Computed values

We ran GGA-PBEsol on RbMg₄Sb₃ in P4/mmm and found that its lowest zone-centre optic mode frequency (negative when imaginary) is 42.31 cm-1.